Simulation summary

We ran DFT (r2SCAN) on cubic O12 Tl3 U4 (Im-3m, no. 229) and found that its unit cell volume (38 atoms) is 629.7 Å³.